DFT results

PBEsol run on trigonal SrSiVSbO8 in #143 (remark: doubtful) finished: hole mass (harmonic mean over directions) = 2.659 m_e
TASK run on rhombohedral ordered Rb1.5KLi0.5Sb in #166 (remark: doubtful) finished: hole mass (harmonic mean over directions) = 1.812 m_e
EV93 run on cubic MgZrIrGa in #216 finished: hole mass (harmonic mean over directions) = 0.562 m_e
PBEsol run on orthorhombic LiMgTlO3 in #44 (remark: doubtful) finished: hole mass (harmonic mean over directions) = 1.755 m_e
PBEsol run on orthorhombic GeSi2O6 in #21, (001) biaxial strain, ε = +1.6% (remark: doubtful) finished: hole mass (harmonic mean over directions) = 2.768 m_e
AM05 run on tetragonal BeGeN2 in #122 finished: hole mass (harmonic mean over directions) = 0.538 m_e
PBEsol run on tetragonal Lu4Cu4O4SSe3 in #99 finished: hole mass (harmonic mean over directions) = 0.482 m_e, shear modulus (Hill average) = 40.76 GPa, Young's modulus (Hill average) = 107.3 GPa, elastic constant C11 = 180.7 GPa, elastic constant C12 = 77.89 GPa
HSE06 run on tetragonal ordered Cs0.25Rb0.25K0.5NaSe in #107 finished: hole mass (harmonic mean over directions) = 1.226 m_e, energy of mixing from RbKNa2Se2 and CsKNa2Se2 in the P4mm structure = 1.026 meV/atom
mBEEF run on trigonal Sr3Pb2Nb4O15 in #156 (remark: doubtful) finished: hole mass (harmonic mean over directions) = 1.812 m_e
r²SCAN+D3(BJ) run on α-ZrI2 in P21/m, sheet, 4 layers finished: hole mass (harmonic mean over directions) = 0.835 m_e
PBEsol run on La2CuBiS5 in Ima2 finished: hole mass (harmonic mean over directions) = 1.484 m_e
r2SCAN run on tetragonal ordered Li0.5Na0.5AgI2 in #121 finished: hole mass (harmonic mean over directions) = 0.766 m_e, highest zone-centre vibration of the computed cell = 278.2 cm⁻¹, energy of mixing from LiAg3I4 and LiNa3I4 in the I-42m structure = 2.997 meV/atom
revTPSS run on orthorhombic MgSnO2 in #31, at the lattice parameters of CdSnO2 finished: hole mass (harmonic mean over directions) = 1.076 m_e
r2SCAN run on scheelite-type BaWO4 in #88 (remark: doubtful) finished: hole mass (harmonic mean over directions) = 3.059 m_e
mTASK run on rhombohedral RbTlBa2Cl6 in #146 finished: hole mass (harmonic mean over directions) = 6.958 m_e
PBEsol+D3(BJ) run on Cs2KRbTe2 in P-4m2 finished: hole mass (harmonic mean over directions) = 1.719 m_e
r²SCAN-L run on cubic CO2 in #205, at 2 GPa (remark: doubtful) finished: hole mass (harmonic mean over directions) = 4.258 m_e
SCAN+rVV10 run on triclinic KCdSbBrCl5 in #1 (remark: doubtful) finished: hole mass (harmonic mean over directions) = 3.609 m_e
MS2 run on CoI2, ultrathin sheet, at the lattice parameters of CdI2 (remark: doubtful) finished: hole mass (harmonic mean over directions) = 0.984 m_e
HLE17 run on MgPbSSe in P2/m finished: hole mass (harmonic mean over directions) = 0.386 m_e
r²SCAN+D3(BJ) run on monoclinic C12H12S4 in #14 finished: hole mass (harmonic mean over directions) = 0.857 m_e
EV93 run on tetragonal ordered LiIn0.5Al0.5Se2 in #82 finished: hole mass (harmonic mean over directions) = 0.721 m_e
PBEsol run on trigonal KYTe2 in #164 finished: hole mass (harmonic mean over directions) = 0.310 m_e, shear modulus (Hill average) = 17.49 GPa, Young's modulus (Hill average) = 43.97 GPa, elastic constant C11 = 54.40 GPa, elastic constant C12 = 20.58 GPa
vdW-DF-cx run on orthorhombic ordered Ga0.5Al0.5Sb in #25 finished: hole mass (harmonic mean over directions) = 0.094 m_e
MGGAC run on rhombohedral RbBrF2 in #166, at the lattice parameters of CsBrF2 (remark: doubtful) finished: hole mass (harmonic mean over directions) = 4.739 m_e
OFR2 run on tetragonal Ba3HgN2O in #123 (remark: doubtful: the gap is so narrow that the bands may be inverted) finished: hole mass (harmonic mean over directions) = 0.502 m_e
rVV10 run on triclinic C6H12N2PdS4 in #2 finished: hole mass (harmonic mean over directions) = 2.375 m_e
rVV10 run on C5H4F2OS2 in C2/c, +1.5% biaxial strain in the (100) plane (remark: doubtful) finished: hole mass (harmonic mean over directions) = 3.217 m_e
MGGAC run on cubic Rb2PdH6 in #225 (remark: doubtful) finished: hole mass (harmonic mean over directions) = 4.567 m_e
WC run on PbS in R3m finished: hole mass (harmonic mean over directions) = 0.603 m_e [expt.: PbS (Fm-3m): hole mass 0.1 m_e (approximate)]
HSE06+D3 run on C6H6N2O4S in Cc, +0.75% shear strain between [001] and [010] (remark: doubtful) finished: hole mass (harmonic mean over directions) = 2.862 m_e
r²SCAN-L run on rhombohedral BaAsH in #160 finished: hole mass (harmonic mean over directions) = 0.341 m_e